Simulation summary

DFT (PBEsol) predicts that AuBa<sub>2</sub>S<sub>2</sub>Br in R-3m, No. 166 has an elastic constant C<sub>11</sub> of 42.68 GPa, an elastic constant C<sub>12</sub> of 30.35 GPa, an elastic constant C<sub>13</sub> of 20.72 GPa, an elastic constant C<sub>33</sub> of 21.88 GPa and an elastic constant C<sub>44</sub> of -3.62 GPa.

PET-MAD-S 1.6 (machine-learned potential) gives CsCl-type LaIn in Pm-3m, No. 221 an elastic constant C<sub>11</sub> of 38.14 GPa, an elastic constant C<sub>12</sub> of 44.93 GPa and an elastic constant C<sub>44</sub> of 27.43 GPa.

MACE-MPA-0 (machine-learned potential) gives PtRuTaMg in F-43m, No. 216 (remark: doubtful: the cell is unstable against strain in DFT) an elastic constant C<sub>11</sub> of 193.1 GPa, an elastic constant C<sub>12</sub> of 205.5 GPa and an elastic constant C<sub>44</sub> of 93.97 GPa.

PET-OMat-S (machine-learned potential) gives In<sub>2</sub>AlMnCa in P4/mmm, No. 123 (remark: not the ground state) an elastic constant C<sub>11</sub> of 173.6 GPa, an elastic constant C<sub>12</sub> of -5.50 GPa, an elastic constant C<sub>13</sub> of 2.02 GPa, an elastic constant C<sub>33</sub> of 156.8 GPa and an elastic constant C<sub>44</sub> of 5.49 GPa.